Simulation summary

When B/V site exchange in calcite-type VBO3 (charge: 0) is calculated with r²SCAN+U (remark: ends as another defect, in which an exchanged atom lies far from the site that it was given), the formation energy of a pair of neighbouring anti-site defects is 3.24 eV.
When holes in Li2TiSiO5 (#129) is calculated with r²SCAN + spin-orbit coupling, the peak thermoelectric power factor per relaxation time at 300 K is 5.5 ×10¹⁰ W/(m K² s), the peak thermoelectric power factor per relaxation time at 600 K is 16 ×10¹⁰ W/(m K² s) and the peak thermoelectric power factor per relaxation time at 900 K is 29 ×10¹⁰ W/(m K² s).
We ran PBE0 on A-type Ce2O3 and found that its μ_spin(Ce) is 0.92 Bohr magnetons.
Measurements on Bi2Te2Se (R-3m) find a band gap of 0.3 eV (n-type). We ran HSE06 on Bi2Te2Se (#71) and found that its calculated band-gap energy is 0.5 eV.
When Mg2PdO4 (#74) is calculated with r2SCAN, the 1D u_rms(Mg) at 0 K is 0.049 angstrom, the 1D u_rms(Pd) at 0 K is 0.029 angstrom and the 1D u_rms(O) at 0 K is 0.051 angstrom.
We ran r2SCAN on LaZn6Ga2 (#123) and found that its unscreened Drude plasma frequency ħω_p is 5.62 eV, its smallest eigenvalue of the unscreened plasma frequency tensor is 5.49 eV, its lowest bulk plasmon energy is 13.08 eV, its localized surface plasmon resonance quality factor −ε1/ε2 at 633 nm is 0.23, its solar absorptance of an opaque sample is 32 % and its fraction of daylight transmitted by a 10-nm-thick film is 14 %.
We ran r²SCAN+rVV10 on C17H26N2O9 (#1) and found that its N 2p electron count per atom (filled states) is 3.8 and its mean energy of the filled nitrogen 2p states measured from the valence band edge is -4.62 eV.
We ran optB88-vdW on ZrSe2 (R-3m) (+1.5% biaxial strain in the (0001) plane) and found that its atomic volume is 27 Å³/atom.
We ran r²SCAN+rVV10 on LiSrTeBr (#166) and found that its dNN(Li–Te) is 2.80 angstrom and its dNN(Sr–Br) is 3.05 angstrom.
We ran HSE06 on CdGa4P4S (R3m) (+0.75% biaxial strain in the (10-10) plane) and found that its calculated smallest valence-to-conduction band gap at the same k-point is 2.290 eV, its energy difference ΔE with respect to the unstrained lattice is 1.016 meV atom⁻¹ and its avg. in-plane stress (+ = tension) is 1.251 GPa.
We ran PBEsol+U on SrRh2O6 (#162) and found that its ε∞ is 20.4, its ionic dielectric constant is 6.05, its refraction index is 4.52, its birefringence Δn is 2.185, its sub-bandgap reflectance is 0.406 and its optical polarizability is 25.4 Å³ per formula unit.
When Ag4TeSe (Amm2) is calculated with r2SCAN, the wavelength of the reflectance dip is 560 nm and the reflectivity at the dip wavelength is 31 %.